Ni5Ge3 in C2/c by r2SCAN → RMS Fermi velocity vF,rms 3.17 10⁵ m/s, ωp (E ∥ a) 3.20 eV, plasma frequency along the b axis 3.65 eV, plasma frequency ωp along c 3.47 eV
CsCu4Se3 in P4/mmm by r2SCAN → RMS Fermi velocity vF,rms 2.80 10⁵ m/s, ωp (E ∥ a) 2.49 eV, plasma frequency along the b axis 2.49 eV, plasma frequency ωp along c 0.89 eV
Ti3Ru in Fm-3m by r2SCAN → RMS Fermi velocity vF,rms 5.11 10⁵ m/s, ωp (E ∥ a) 5.07 eV, plasma frequency along the b axis 5.07 eV, plasma frequency ωp along c 5.07 eV
Li4Nb3TeO12 in P1 by r2SCAN → RMS Fermi velocity vF,rms 2.93 10⁵ m/s, ωp (E ∥ a) 1.78 eV, plasma frequency along the b axis 1.82 eV, plasma frequency ωp along c 1.58 eV